{"formula": "Al4PtNiCo2", "sg": "R-3m, #166", "xc": "r2SCAN", "Im ε_inter at ħω = 3 eV": 13, "Im ε_inter at ħω = 5 eV": 8.4}
{"formula": "CrPd3Pt4", "sg": "I4/mmm", "xc": "r2SCAN", "Im ε_inter at ħω = 0.5 eV": 156, "Im ε_inter at ħω = 0.75 eV": 84, "Im ε_inter at ħω = 1 eV": 55, "Im ε_inter at ħω = 1.25 eV": 45, "Im ε_inter at ħω = 1.5 eV": 35, "Im ε_inter at ħω = 2 eV": 25}